Calculated properties

* AgInCr4Se8 [F-43m, No. 216]: DFT-r2SCAN minimum chromium–selenium bond distance d_min 2.51 Å, minimum silver–selenium bond distance d_min 2.59 Å, minimum indium–selenium bond distance d_min 2.60 Å
* Hg2SSe [Pmn21]: DFT-PBEsol (remark: metallic, and in good metals electrons carry most of the heat; the lattice part leaves out scattering by electrons, so may be too high) lowest zone-center optical phonon frequency (negative if imaginary) 19.30 1/cm, mean phonon thermal conductivity κph at a temperature of 300 K 0.985 W/mK, average lattice thermal conductivity of the isotopically pure crystal at 300 K 0.987 W/mK
* InHSe [P-1, No. 2]: RPA@r²SCAN ΔEf -0.40 eV/atom
* CrRuIr6 [P4/mmm]: DFT-r2SCAN minimum chromium–iridium bond distance d_min 2.70 Å, shortest Ir–Ir bond length 2.70 Å, minimum ruthenium–iridium bond distance d_min 2.70 Å
* SrMg2Al2N4 [Cm, No. 8], 600 K: DFT-r2SCAN third-order anharmonic force in classically sampled thermal configurations as a percent of the harmonic force 19, percentage contribution of four-phonon processes to the scattering of heat-carrying phonons 10, coherence contribution to lattice thermal conductivity in percent 7
* K2UNpS6 [P2_1/c, No. 14]: r²SCAN+rVV10 DOS effective mass md* of the conduction band 9.5 m0, electron effective density of states (Nc) at 300 K 7.3e+20 per cm³, CB1–CB2 separation within the CBM spin channel 0.00 eV, energy separation to the opposite-spin conduction band minimum 0.08 eV, effective hole mass 0.87 m0, hole DOS effective mass 0.86 m0
* Rb2AgCdF6 [I4/mmm]: DFT-r2SCAN effective hole mass parallel to the ab plane 1.8 m0, mh* along c 0.75 m0
* AuP [Imma, No. 74]: DFT-r2SCAN phonon cutoff frequency 522 1/cm, DOS-weighted average phonon frequency ωav 219 1/cm, Debye temperature θD from the average phonon frequency 421 K, max. phononic bandgap width 93 1/cm, zero-point vibrational energy (ZPVE) 40.8 meV atom⁻¹, cv at 298 K 0.192 J/(g K)
* TiMo2Pt [P42/mmc]: DFT-HSE06 near-Fermi-level density of states (DOS, window half-width ≈ 0.2 eV) 1.055 states/eV per atom
* ScRh6Sn4 [P-6m2, No. 187]: DFT-r2SCAN spectral extent of optical hyperbolicity 0.00 eV, average interband ε₂ between 800 and 2500 nm 39
* Ba2SnSbAs [P2_1/m, No. 11]: r²SCAN + SOC (remark: The undoped crystal's own electrons and holes change the coefficient by 10 μV/K or more up to 10¹⁹ per cm³ at 300 K, up to 10²⁰ at 600 K and up to 10²⁰ at 900 K, and the second set's often at heavier doping and lower temperature too. Those values, of which some even have their sign reversed, hang on the gap, and on giving electrons and holes the same relaxation time. r2SCAN usually makes a gap too narrow. HSE06 gives these bands a gap of 0.28 eV) 600 K undoped thermopower along the axis of third-highest σ -18 μV/K, 900 K undoped thermopower along the axis of third-highest σ -32 μV/K
* ZnF2(100) [P4_2/mnm]/Pb2O3(100) [P2_1/c] interface: r²SCAN+rVV10 interfacial work of separation 0.586 J/m2, shortest interatomic distance across the interface 1.98 Å, potential step due to the interface dipole 2.19 eV